Computed values

* Li2LaNpTe4 (lithium lanthanum neptunium telluride) [P2/m]: HSE theoretical band gap 1.5 eV